First-principles data

compound & symmetry & method & result \\
\hline
monoclinic Ba₂SnSiGe₂ & Pc, #7 & DFT-r2SCAN & conventional cell volume 353.4 Å³; number of formula units Z 2 \\
Cd4Cu4S7Se & P3m1 & r²SCAN+D4+SOC & cell volume 336.7 Å³; number of formula units Z 1; volume per atom 21.04 Å³ \\
tetragonal LaAgGa₂Al & I-4m2, #119 & DFT-r2SCAN & unit cell volume (10 atoms) 204.3 Å³ \\
CuAu-ordered AlGaAs₂ & - & PET-OMAD-S (machine-learned potential) & unit-cell volume 91.35 Å³; number of atoms in the cell 4 \\
monoclinic Hf₂ZrBi & P2₁/m, #11 & DFT-r2SCAN & volume of the unit cell 187.9 Å³; number of atoms in the cell 8 \\
Zn3STe2 & Cc & DFT-PBEsol & volume of the conventional unit cell (24 atoms) 592.1 Å³ \\
rhombohedral CdI₂ & R-3m, #166 & rev-vdW-DF2 & volume of the unit cell (hexagonal axes) 335.5 Å³; number of formula units Z 3 \\
cubic Gd₃InN & Pm-3m, #221 & PET-OMat-S (machine-learned potential) & unit cell volume 116.8 Å³; number of formula units Z 1 \\
tetragonal BaLa₅Ga₃ & P4bm, #100 & DFT-r2SCAN & unit cell volume (72 atoms) 2437 Å³; volume per atom 33.85 Å³ \\
rhombohedral WB₂ & R-3m, #166 & DFT-PBEsol & volume of the conventional unit cell (hexagonal axes, 9 atoms) 84.94 Å³; volume per atom 9.437 Å³ \\
rhombohedral Ge₆Si & R-3, #148 & r²SCAN+rVV10 & unit-cell volume (hexagonal axes) 931.1 Å³; number of atoms in the cell 42 \\
orthorhombic MgCdHg₃S₅ & Imm2, #44 & CHGNet 0.3.0 (machine-learned potential) & cell volume V 523.2 Å³; number of atoms in the cell 20 \\